Q: What does r2SCAN+rVV10 give for orthorhombic MoO₃(100) with a rhombohedral Y₂C(0001) overlayer?
A: The minimum interfacial distance is 2.22 Å and the interface dipole Δ is -2.63 eV.

Task: estimate the r2SCAN+rVV10 result for trigonal SiO₂(101̄0) with a tetragonal MgTa₂O₆(101) overlayer.
Answer: minimum interfacial distance 1.60 Å

Task: estimate the r2SCAN+rVV10 result for cubic CoCr₂O₄(100) with a hexagonal LaGa₂(101̄2) overlayer.
Answer: minimum interfacial distance 2.00 Å and interface dipole Δ -2.06 eV

Q: What does r2SCAN+rVV10 give for monoclinic BiS₂(101̄) with a cubic NbO(100) overlayer?
A: The minimum interfacial distance is 2.57 Å.

Task: estimate the r2SCAN+rVV10 result for rhombohedral IrF₃(101̄1) with a cubic MgAu(110) overlayer.
Answer: minimum interfacial distance 1.84 Å and interface dipole Δ -2.69 eV

Task: estimate the r2SCAN+rVV10 result for P-6m2 LiPd(10-10) on I4/mmm K2UO4(001).
Answer: minimum interfacial distance 1.91 Å

Task: estimate the r2SCAN+rVV10 result for tetragonal HgCdTe₂(100) [zincblende (110)] with a cubic Yb(110) overlayer.
Answer: minimum interfacial distance 2.98 Å and interface dipole Δ -1.38 eV

Task: estimate the r2SCAN+rVV10 result for orthorhombic Ge₂ON₂(110) with a rhombohedral B₁₃C₂(011̄2) overlayer.
Answer: minimum interfacial distance 1.51 Å and interface dipole Δ 0.78 eV

Task: estimate the r2SCAN+rVV10 result for orthorhombic PbCl₂(001) with an orthorhombic NiGe(101) overlayer.
Answer: minimum interfacial distance 2.25 Å and interface dipole Δ 0.77 eV

Q: What does r2SCAN+rVV10 give for monoclinic GdNbO₄(110) with a cubic NiAl(110) overlayer, lattice match 3?
A: The minimum interfacial distance is 1.86 Å and the interface dipole Δ is 2.31 eV.

Q: What does r2SCAN+rVV10 give for trigonal SiO₂(101̄0) with an orthorhombic YAlO₃(100) overlayer, lattice match 2?
A: The minimum interfacial distance is 1.59 Å.

Q: What does r2SCAN+rVV10 give for tetragonal CuGaSe₂(101) with a hexagonal TaB₂(101̄1) overlayer?
A: The minimum interfacial distance is 1.98 Å and the interface dipole Δ is -0.16 eV.

Task: estimate the r2SCAN+rVV10 result for I4/mmm Mn2Au(110) on I41md NbAs(001), fit 2.
Answer: minimum interfacial distance 2.69 Å

Q: What does r2SCAN+rVV10 give for Fm-3m Ag(100) on Pmn21 Te2SO7(010)?
A: The minimum interfacial distance is 2.52 Å and the interface dipole Δ is -0.373 eV.

Task: estimate the r2SCAN+rVV10 result for rhombohedral RbHoO₂(0001) with an orthorhombic Mo₂C(101) overlayer.
Answer: minimum interfacial distance 3.46 Å and interface dipole Δ 2.93 eV

Task: estimate the r2SCAN+rVV10 result for orthorhombic Zn₂SnO₄(100) [spinel (110)] with a cubic ThN(110) overlayer.
Answer: minimum interfacial distance 1.91 Å and interface dipole Δ -1.25 eV